r²SCAN gives Hf5In3B (P6_3/mcm) a L* of 76, a redness (a*) of 1, a b* of 1 and a C*ab of 1.

r2SCAN+rVV10 predicts that Sc2ZrTe5 (C2/m) (NSP calculation) has an enthalpy of formation of -1.3 eV atom⁻¹.

HSE06 predicts that Ce4NbO10 (R-3m) has a calculated single-spin-channel band gap of 3.04 eV.

HSE06 gives Ge_As in InAsS3 (Cmc2_1) a trap level Et − Ev (+1/-1) of 0.71 eV and a trap depth Ec − Et (+1/-1) of 0.79 eV.